Simulation summary

| Crystal | Space group | Method | Cell volume (hexagonal axes) [Å³] | Number of atoms in the cell |
|---|---|---|---|---|
| Ge2Se3 | R-3 | DFT-LDA | 659.9 | 30 |